Simulation summary

* tetragonal intermetallic YbAg3 (space group I4/mmm, no. 139): DFT (PBE) unit cell volume (Z = 2) 166.4 Å³